DFT results

## Sn3BiAs4 [Cmmm]
r2SCAN+rVV10 results
V/N: 24.2 Å^3/atom

## NbVMo2B4 [Amm2]
r2SCAN results
V/N: 10.3 Å^3/atom

## ScRhFeCd [I-4m2]
r2SCAN results
remark: doubtful: it relaxed to a cell whose proportions differ from the given one's by over 8%
V/N: 16.5 Å^3/atom

## In4PH4I5 [P-4]
r2SCAN+rVV10 results
V/N: 28.0 Å^3/atom

## C9H10Br2N2O3 [P-1]
r2SCAN+rVV10 results
V/N: 10.9 Å^3/atom

## Cs2PbS3 [P-1]
r2SCAN results
V/N: 38.2 Å^3/atom

## Ta2SnS2Se4 [P3m1]
rev-vdW-DF2 results
V/N: 23.0 Å^3/atom

## Ag2ZnAsS4 [I-42m]
HSE06 results
V/N: 22.5 Å^3/atom